Compound & Space group & Case & Method & Remark & Result \\
\hline
BaFeO$_{6}$Pu & P$\bar{3}$1c, trigonal & - & r²SCAN+U & - & volume 16.0 Å³/atom \\
AuS$_{4}$V$_{2}$ & Imm2, orthorhombic & (031) surface plane, V termination above S and S, from the bulk band edges & r2SCAN & - & surface ionization energy 5.64 eV \\
FFeO$_{4}$P & C2/c, monoclinic & at a temperature of 300 K & r²SCAN+U & - & lattice thermal conductivity 4.0 W/(m K); isotopically pure lattice thermal conductivity 4.0 W/(m K); lattice thermal conductivity in 100 nm grains 3.3 W/(m K); lattice thermal diffusivity 1.6 mm²/s; isochoric heat capacity 2.44 MJ/(m³ K); heat capacity weighted anharmonic linewidth percent of frequency 2.7 \\
MgNbZr$_{2}$ & P4/mmm, tetragonal & - & r2SCAN & - & field gradient Vzz (Mg) -0.45 ×10²¹ V/m²; field gradient's asymmetry (Mg) 0.00; quadrupole coupling size (Mg) 2.15 MHz; highest NQR line (Mg) 0.645 MHz; field gradient Vzz (Zr) 4.15 ×10²¹ V/m²; field gradient's asymmetry (Zr) 0.00 \\
Al$_{2}$O$_{3}$ & Cmc2$_{1}$, orthorhombic & - & r2SCAN & - & mean electron mass 0.46 m_e \\
B$_{2}$GeNb$_{5}$ & I4/mcm, tetragonal & - & r2SCAN & - & colour CIELAB (L*) 77; colour CIELAB (a*) 0.00; colour CIELAB (b*) 4; colour CIELAB (C*) 4 \\
AlC$_{2}$Mo$_{2}$Ti MAX phase & - & - & HSE06 & - & density of states within about 0.4 eV of the Fermi level 0.347 states/eV per atom \\
Ge$_{2}$MgO$_{5}$ & C2/c, monoclinic & - & r2SCAN & - & volume 10.6 Å³/atom \\
Cr$_{3}$Ir$_{7}$ & Amm2, orthorhombic & double counting: fixed, bands: pbesol, kelvin: 600 & PBEsol+DMFT at 600 K with a fixed double counting, paramagnetic & - & paramagnet's gap by DMFT 0.0 eV; mass enhancement by DMFT 1.21; electronic heat capacity coefficient γ by DMFT, per formula unit 20.3 mJ/(mol K²); paramagnet's largest lasting local moment along one axis by DMFT 0.40 μB; largest instantaneous local moment along one axis by DMFT 2.15 μB \\
CdIrO$_{6}$Sr$_{2}$ & P2$_{1}$/c, monoclinic & - & r2SCAN & - & volume 13.6 Å³/atom \\
Ru$_{5}$Ta$_{6}$Ti & Cmmm, orthorhombic & - & r2SCAN & - & nearest neighbours (Ti–Ta) 2.71 Å; nearest neighbours (Ta–Ru) 2.72 Å \\
Ni$_{6}$SbSn & P4/mmm, tetragonal & Mössbauer hyperfine parameters of 121Sb & r2SCAN & - & isomer shift against InSb (Sb) 2.97 mm/s; quadrupole coupling (Sb) -0.22 mm/s; field gradient Vzz (Sb) 0.51 ×10²¹ V/m²; field gradient's asymmetry (Sb) 0.00 \\
Al$_{8}$As$_{7}$Sb & F$\bar{4}$3m, cubic & arsenic-on-antimony antisite defect, growth conditions giving the lowest defect formation energy & r²SCAN with HSE06 band edges & Its formation energy is below zero at every Fermi level, so either the crystal takes up this defect in bulk, or a competing phase that would limit it isn't listed & formation energy with Fermi level at valence band top (charge 0) -0.41 eV \\
Ba4ZrN4 & P-1 & - & r²SCAN + SOC & The undoped crystal's own electrons and holes change the coefficient by 10 μV/K or more up to 10¹⁸ per cm³ at 900 K, and the second set's often at heavier doping and lower temperature too. Those values hang on the gap, and on giving electrons and holes the same relaxation time. r2SCAN usually makes a gap too narrow & undoped conductivity over relaxation time (best conducting, 600 K) 2.6e-05 ×10¹⁸ per Ω m s; undoped conductivity over relaxation time (best conducting, 900 K) 0.0031 ×10¹⁸ per Ω m s; undoped conductivity over relaxation time (second, 600 K) 2.4e-05 ×10¹⁸ per Ω m s; undoped conductivity over relaxation time (second, 900 K) 0.0030 ×10¹⁸ per Ω m s; undoped conductivity over relaxation time (third, 600 K) 1.3e-05 ×10¹⁸ per Ω m s; undoped conductivity over relaxation time (third, 900 K) 0.0014 ×10¹⁸ per Ω m s \\
Ag$_{4}$CuMg$_{5}$ & P4/mmm, tetragonal & - & r2SCAN & - & absorption of a small sphere in water (400 to 700 nm) 11 μm²/μm³; absorption of a small sphere in water (700 to 1350 nm) 3.1 μm²/μm³ \\
BaCuLaSeTe$_{2}$ & Cmcm, orthorhombic & - & r²SCAN+rVV10 & - & mean electron mass 0.54 m_e \\
CuH$_{6}$O$_{14}$Pb$_{4}$S$_{2}$ & P$\bar{1}$, triclinic & - & r²SCAN+U & - & other spins edge below the valence band top 0.11 eV; other spins edge above the conduction band bottom 1.50 eV \\
Al$_{6}$O$_{11}$Sr$_{2}$ & Pnnm, orthorhombic & strontium vacancy defect, at (x, y, z) = (0.04, 0.15, 0), Wyckoff 4g & HSE06 & further charges may be stable & emission width at 300 K (electron capture at charge -1) 0.86 eV \\
B$_{2}$Cu$_{2}$SSe$_{3}$ & C2, monoclinic & - & r2SCAN & signs depend on the cell's orientation & piezoelectric strain coefficient (d34) -1.1 pC/N; piezoelectric strain coefficient (d36) -0.2 pC/N \\
Br$_{3}$Cu$_{2}$Tl & Cmcm, orthorhombic & - & r²SCAN+rVV10 shifted to the HSE06 gap & - & onset of direct absorption at 1 per μm 3.40 eV; calculated onset above band gap 0.23 eV; onset of direct absorption at 10 per μm 3.73 eV; direct absorption at 589 nm 0.00 per μm; efficiency of an ideal solar cell 0.5 μm thick by direct absorption 1.6 % \\
S$_{4}$Y$_{2}$Zn & Pnma, orthorhombic & electrons in the conduction band & HSE06 + SOC & - & Seebeck coefficient at 300 K (doping 1e+18 per cm³) -512 μV/K; Seebeck coefficient at 300 K (doping 1e+19 per cm³) -321 μV/K; Seebeck coefficient at 300 K (doping 1e+20 per cm³) -169 μV/K; Seebeck coefficient at 300 K (doping 1e+21 per cm³) -52 μV/K \\
Mo$_{2}$SeTe$_{7}$W$_{2}$ & Cm, monoclinic & - & HSE06 & - & calculated band gap 1.17 eV \\
HfN$_{2}$Zn & I$\bar{4}$2d, tetragonal & - & HSE06 & - & calculated band gap 3.10 eV \\
BaSnSr & Pnma, orthorhombic & - & HSE06 & - & calculated least direct gap 0.54 eV; calculated band gap with spin-orbit coupling 0.33 eV; calculated least direct gap with spin-orbit coupling 0.53 eV \\